At the MACE-MPA-0 (machine-learned potential) level, L12 Au3Ni shows a lowest optical phonon at the zone centre (negative if imaginary) of 76.75 cm⁻¹.